First-principles data

* trigonal CsScGeBr6 (space group P312, no. 149): SevenNet-0 (machine-learned potential) (remark: without LO-TO splitting) highest optical phonon frequency at Γ 211 cm-1
* HfTiN2S (space group I4mm), -1% biaxial strain in the (001) plane: PET-OMAD-S (machine-learned potential) (remark: without LO-TO splitting) highest optical phonon frequency at Γ 675 cm-1
* triclinic Bi2MgTiO6 (space group P1, no. 1): r2SCAN (remark: without LO-TO splitting) highest optical phonon frequency at Γ 766 cm-1
* orthorhombic CaZn2O3 (space group Immm, no. 71): PBEsol (remark: without LO-TO splitting) highest optical phonon frequency at Γ 628 cm-1
* rhombohedral PtPd2Ni4 (space group R3m, no. 160): EAM (force field) (remark: without LO-TO splitting) highest optical phonon frequency at Γ 279 cm-1
* monoclinic CdSbO2F (space group P21/m, no. 11): r2SCAN+rVV10 (remark: has imaginary modes; without LO-TO splitting) highest optical phonon frequency at Γ 675 cm-1
* hexagonal BaTiAs2 (space group P63/mmc, no. 194): HSE06 (remark: without LO-TO splitting) highest optical phonon frequency at Γ 271 cm-1
* AlB2-type TaB2 (space group P6/mmm), +1.2% biaxial strain in the (10-10) plane: PET-MAD-S 1.6 (machine-learned potential) (remark: without LO-TO splitting) highest optical phonon frequency at Γ 841 cm-1
* Cd2PbS2Te (space group P3m1): PET-OMat-S (machine-learned potential) (remark: without LO-TO splitting) highest optical phonon frequency at Γ 258 cm-1
* tetragonal RbYS4 (space group P4/nbm, no. 125): r2SCAN (remark: without LO-TO splitting) highest optical phonon frequency at Γ 486 cm-1
* tetragonal YNi2In4 (space group I4/mmm, no. 139): SevenNet-l3i5 (machine-learned potential) (remark: without LO-TO splitting) highest optical phonon frequency at Γ 181 cm-1
* trigonal KLiHfCl6 (space group P-31c, no. 163): r2SCAN+rVV10 (remark: without LO-TO splitting) highest optical phonon frequency at Γ 352 cm-1